r²SCAN gives Na3Mn2P3 (Cmcm, no. 63) a volume per atom of 18.3 Å³/atom.